DFT results

When Ag2HgSnTeS3 (space group Cm, #8) is calculated with HSE06 with spin–orbit coupling, the relaxation-time-normalized electrical conductivity of the undoped crystal along its most conductive axis at 600 K is 0.011 ×10¹⁸ per Ω m s, the relaxation-time-normalized electrical conductivity of the undoped crystal along its most conductive axis at 900 K is 0.17 ×10¹⁸ per Ω m s, the undoped conductivity-to-relaxation-time ratio in the second most conductive principal direction at 600 K is 0.0091 ×10¹⁸ per Ω m s, the undoped conductivity-to-relaxation-time ratio in the second most conductive principal direction at 900 K is 0.14 ×10¹⁸ per Ω m s, the smallest eigenvalue of the σ/τ tensor at zero doping and 600 K is 0.0074 ×10¹⁸ per Ω m s and the smallest eigenvalue of the σ/τ tensor at zero doping and 900 K is 0.11 ×10¹⁸ per Ω m s. We ran HSE06 with spin–orbit coupling on AgGa3As2Se2 (space group P-4m2, #115) and found that its relaxation-time-normalized electrical conductivity of the undoped crystal parallel to the a axis at 600 K is 0.00070 ×10¹⁸ per Ω m s, its relaxation-time-normalized electrical conductivity of the undoped crystal parallel to the a axis at 900 K is 0.025 ×10¹⁸ per Ω m s, its ratio of c-axis electrical conductivity to relaxation time at 600 K without doping is 0.00050 ×10¹⁸ per Ω m s and its ratio of c-axis electrical conductivity to relaxation time at 900 K without doping is 0.017 ×10¹⁸ per Ω m s. We ran HSE06 with spin–orbit coupling on Y2ScN3 (yttrium scandium nitride) (space group P-3m1, #164) and found that its intrinsic electrical conductivity divided by the relaxation time at 600 K is 0.00056 ×10¹⁸ per Ω m s and its intrinsic electrical conductivity divided by the relaxation time at 900 K is 0.026 ×10¹⁸ per Ω m s. When Ba2Ca2Sb2O (space group I4/mmm) is calculated with r²SCAN with spin–orbit coupling (remark: The undoped crystal's own electrons and holes change the coefficient by 10 μV/K or more up to 10¹⁸ per cm³ at 600 K and up to 10¹⁹ at 900 K, and the second set's often at heavier doping and lower temperature too. Those values hang on the gap, and on giving electrons and holes the same relaxation time. r2SCAN usually makes a gap too narrow. HSE06 gives these bands a gap of 0.72 eV), the relaxation-time-normalized electrical conductivity of the undoped crystal parallel to the a axis at 300 K is 7.5e-05 ×10¹⁸ per Ω m s, the relaxation-time-normalized electrical conductivity of the undoped crystal parallel to the a axis at 600 K is 0.030 ×10¹⁸ per Ω m s, the relaxation-time-normalized electrical conductivity of the undoped crystal parallel to the a axis at 900 K is 0.28 ×10¹⁸ per Ω m s, the ratio of c-axis electrical conductivity to relaxation time at 300 K without doping is 7.3e-06 ×10¹⁸ per Ω m s, the ratio of c-axis electrical conductivity to relaxation time at 600 K without doping is 0.0029 ×10¹⁸ per Ω m s and the ratio of c-axis electrical conductivity to relaxation time at 900 K without doping is 0.025 ×10¹⁸ per Ω m s. We ran r²SCAN with spin–orbit coupling on HgCdSeS (space group R3m, #160) (remark: The undoped crystal's own electrons and holes change the coefficient by 10 μV/K or more up to 10¹⁸ per cm³ at 300 K, up to 10¹⁹ at 600 K and up to 10²⁰ at 900 K, and the second set's often at heavier doping and lower temperature too. Those values, of which some even have their sign reversed, hang on the gap, and on giving electrons and holes the same relaxation time. r2SCAN usually makes a gap too narrow. HSE06 gives these bands a gap of 0.58 eV) and found that its relaxation-time-normalized electrical conductivity of the undoped crystal parallel to the a axis at 300 K is 0.079 ×10¹⁸ per Ω m s, its relaxation-time-normalized electrical conductivity of the undoped crystal parallel to the a axis at 600 K is 0.69 ×10¹⁸ per Ω m s, its relaxation-time-normalized electrical conductivity of the undoped crystal parallel to the a axis at 900 K is 1.7 ×10¹⁸ per Ω m s, its ratio of c-axis electrical conductivity to relaxation time at 300 K without doping is 0.041 ×10¹⁸ per Ω m s, its ratio of c-axis electrical conductivity to relaxation time at 600 K without doping is 0.41 ×10¹⁸ per Ω m s and its ratio of c-axis electrical conductivity to relaxation time at 900 K without doping is 1.1 ×10¹⁸ per Ω m s. When Tl2HgSnTe4 (thallium mercury tin telluride) (space group I-42m, #121) is calculated with r²SCAN with spin–orbit coupling (remark: The undoped crystal's own electrons and holes change the coefficient by 10 μV/K or more up to 10¹⁸ per cm³ at 300 K, up to 10¹⁹ at 600 K and up to 10²⁰ at 900 K, and the second set's often at heavier doping and lower temperature too. Those values, of which some even have their sign reversed, hang on the gap, and on giving electrons and holes the same relaxation time. r2SCAN usually makes a gap too narrow. HSE06 gives these bands a gap of 0.38 eV), the relaxation-time-normalized electrical conductivity of the undoped crystal parallel to the a axis at 300 K is 0.062 ×10¹⁸ per Ω m s, the relaxation-time-normalized electrical conductivity of the undoped crystal parallel to the a axis at 600 K is 0.84 ×10¹⁸ per Ω m s, the relaxation-time-normalized electrical conductivity of the undoped crystal parallel to the a axis at 900 K is 2.5 ×10¹⁸ per Ω m s, the ratio of c-axis electrical conductivity to relaxation time at 300 K without doping is 0.062 ×10¹⁸ per Ω m s, the ratio of c-axis electrical conductivity to relaxation time at 600 K without doping is 0.89 ×10¹⁸ per Ω m s and the ratio of c-axis electrical conductivity to relaxation time at 900 K without doping is 2.8 ×10¹⁸ per Ω m s. When Ag2SiS3 (space group Cmc2_1, #36) is calculated with r²SCAN with spin–orbit coupling, the intrinsic electrical conductivity divided by the relaxation time at 900 K is 0.00017 ×10¹⁸ per Ω m s. When Al3BC (space group P6_3/mmc, #194) is calculated with r²SCAN with spin–orbit coupling (remark: The undoped crystal's own electrons and holes change the coefficient by 10 μV/K or more up to 10¹⁸ per cm³ at 600 K and up to 10¹⁹ at 900 K, and the second set's often at heavier doping and lower temperature too. Those values hang on the gap, and on giving electrons and holes the same relaxation time. r2SCAN usually makes a gap too narrow. HSE06 gives these bands a gap of 0.99 eV), the intrinsic electrical conductivity divided by the relaxation time at 600 K is 0.012 ×10¹⁸ per Ω m s and the intrinsic electrical conductivity divided by the relaxation time at 900 K is 0.20 ×10¹⁸ per Ω m s. We ran HSE06 with spin–orbit coupling on HgIn4P4S (space group R3m, #160) and found that its intrinsic electrical conductivity divided by the relaxation time at 600 K is 4.3e-05 ×10¹⁸ per Ω m s and its intrinsic electrical conductivity divided by the relaxation time at 900 K is 0.0035 ×10¹⁸ per Ω m s. We ran HSE06 with spin–orbit coupling on BaCaTe2 (space group R-3m) and found that its intrinsic electrical conductivity divided by the relaxation time at 900 K is 5.8e-05 ×10¹⁸ per Ω m s. We ran HSE06 with spin–orbit coupling on Bi2Te3 (bismuth telluride) (space group C2/m, #12) and found that its intrinsic electrical conductivity divided by the relaxation time at 300 K is 0.19 ×10¹⁸ per Ω m s, its intrinsic electrical conductivity divided by the relaxation time at 600 K is 2.0 ×10¹⁸ per Ω m s and its intrinsic electrical conductivity divided by the relaxation time at 900 K is 5.3 ×10¹⁸ per Ω m s. We ran HSE06 with spin–orbit coupling on GeAs2-type silicon diphosphide and found that its relaxation-time-normalized electrical conductivity of the undoped crystal parallel to the a axis at 900 K is 5.9e-05 ×10¹⁸ per Ω m s, its intrinsic electrical conductivity in the b direction divided by the relaxation time at 900 K is 4.7e-05 ×10¹⁸ per Ω m s and its ratio of c-axis electrical conductivity to relaxation time at 900 K without doping is 0.00028 ×10¹⁸ per Ω m s. We ran HSE06 with spin–orbit coupling on InAlS2 (indium aluminum sulfide) (space group C2/c, #15) and found that its intrinsic electrical conductivity divided by the relaxation time at 600 K is 0.0014 ×10¹⁸ per Ω m s and its intrinsic electrical conductivity divided by the relaxation time at 900 K is 0.046 ×10¹⁸ per Ω m s. We ran r²SCAN with spin–orbit coupling on Pu2C3-type yttrium sesquicarbide (remark: The undoped crystal's own electrons and holes change the coefficient by 10 μV/K or more up to 10²¹ per cm³ at 300 K, up to 10²¹ at 600 K and up to 10²¹ at 900 K, and the second set's often at heavier doping and lower temperature too. Those values, of which some even have their sign reversed, hang on the overlap, and on giving electrons and holes the same relaxation time. r2SCAN can close a real gap. HSE06 gives these bands no gap) and found that its intrinsic electrical conductivity divided by the relaxation time at 300 K is 38 ×10¹⁸ per Ω m s, its intrinsic electrical conductivity divided by the relaxation time at 600 K is 46 ×10¹⁸ per Ω m s and its intrinsic electrical conductivity divided by the relaxation time at 900 K is 55 ×10¹⁸ per Ω m s. When Sn2Te5 (space group C2/m) is calculated with HSE06 with spin–orbit coupling, the relaxation-time-normalized electrical conductivity of the undoped crystal along its most conductive axis at 300 K is 0.0050 ×10¹⁸ per Ω m s, the relaxation-time-normalized electrical conductivity of the undoped crystal along its most conductive axis at 600 K is 0.29 ×10¹⁸ per Ω m s, the relaxation-time-normalized electrical conductivity of the undoped crystal along its most conductive axis at 900 K is 1.5 ×10¹⁸ per Ω m s, the undoped conductivity-to-relaxation-time ratio in the second most conductive principal direction at 300 K is 0.00098 ×10¹⁸ per Ω m s, the undoped conductivity-to-relaxation-time ratio in the second most conductive principal direction at 600 K is 0.059 ×10¹⁸ per Ω m s and the undoped conductivity-to-relaxation-time ratio in the second most conductive principal direction at 900 K is 0.32 ×10¹⁸ per Ω m s. When Cu2In2Se3S (space group C2) is calculated with r²SCAN with spin–orbit coupling (remark: The undoped crystal's own electrons and holes change the coefficient by 10 μV/K or more up to 10¹⁸ per cm³ at 300 K, up to 10¹⁹ at 600 K and up to 10²⁰ at 900 K, and the second set's often at heavier doping and lower temperature too. Those values, of which some even have their sign reversed, hang on the gap, and on giving electrons and holes the same relaxation time. r2SCAN usually makes a gap too narrow. HSE06 gives these bands a gap of 0.85 eV), the relaxation-time-normalized electrical conductivity of the undoped crystal along its most conductive axis at 300 K is 0.11 ×10¹⁸ per Ω m s, the relaxation-time-normalized electrical conductivity of the undoped crystal along its most conductive axis at 600 K is 0.86 ×10¹⁸ per Ω m s, the relaxation-time-normalized electrical conductivity of the undoped crystal along its most conductive axis at 900 K is 2.2 ×10¹⁸ per Ω m s, the undoped conductivity-to-relaxation-time ratio in the second most conductive principal direction at 300 K is 0.11 ×10¹⁸ per Ω m s, the undoped conductivity-to-relaxation-time ratio in the second most conductive principal direction at 600 K is 0.83 ×10¹⁸ per Ω m s and the undoped conductivity-to-relaxation-time ratio in the second most conductive principal direction at 900 K is 2.1 ×10¹⁸ per Ω m s.